Calculated properties

r2SCAN run on rhombohedral HgZnS2 (R3m) finished: density = 6.06 g/cm³, energy above competing phases = 53 meV/atom, cohesive energy = 2.52 eV/atom
r2SCAN+U run on monoclinic CuNi2F6 (C2/m) finished: density = 4.81 g/cm³
r2SCAN run on monoclinic SrCoSb2S5 (P21/m) finished: density = 4.10 g/cm³, energy above competing phases = 92 meV/atom, cohesive energy = 3.70 eV/atom
r2SCAN run on tetragonal SrCu2O2 (I41/amd) finished: density = 5.61 g/cm³, energy above competing phases = 29 meV/atom, cohesive energy = 4.58 eV/atom [observed: density = 5.51 g/cm³ (single crystal, direct density measurement)]
LDA run on hexagonal Sc3GaN2 (P63/mmc) finished: density = 4.74 g/cm³, energy above competing phases = 21 meV/atom, states at Fermi level = 0.33 per eV per atom
r2SCAN run on cubic Laves phase PuNi2 finished: density = 13.5 g/cm³ [observed: density = 13.1 g/cm³ (Cu2Mg type, X-ray)]
r2SCAN run on rhombohedral Cu6Ge (R-3m) (remark: elastically unstable) finished: density = 8.97 g/cm³
r2SCAN run on RuAu3 (Cmmm) finished: density = 17.39 g/cm³, mean distance to the nearest neighbour = 2.726 Å, lattice constant a = 5.943 Å, lattice constant b = 8.156 Å, lattice constant c = 2.726 Å, mean distance from the Au site to its 12 nearest neighbours = 2.861 Å
r2SCAN run on TiPtGa (P63/mmc) finished: density = 11.32 g/cm³, energy above competing phases = 17 meV/atom, cohesive energy = 5.28 eV/atom, states at Fermi level = 0.43 per eV per atom
r2SCAN run on tetragonal MgPd4H4 (I4/m) finished: density = 8.63 g/cm³, energy above competing phases = 19 meV/atom, cohesive energy = 3.31 eV/atom, states at Fermi level = 0.18 per eV per atom
r2SCAN run on orthorhombic CdPbAs2 (Ama2) finished: density = 6.476 g/cm³, mean distance to the nearest neighbour = 2.659 Å, lattice constant a = 8.816 Å, lattice constant b = 8.781 Å, lattice constant c = 12.44 Å, mean distance from the Pb site to its 4 nearest neighbours = 2.747 Å
HSE06 run on tetragonal SrSe3 (P-421m) finished: density = 5.151 g/cm³, mean distance to the nearest neighbour = 2.593 Å, lattice constant a = 7.180 Å, lattice constant c = 4.060 Å, mean distance from Se to its nearest neighbour = 2.369 Å